DFT results

Calculations on F on O's site next to a vacancy of Zr in monoclinic ZrO2 (P21/c) with hybrid DFT (HSE06) (remark: F_O–v_Zr can rearrange into a lower defect) yield a spin magnetic moment in the -3 charge state of 0 μB.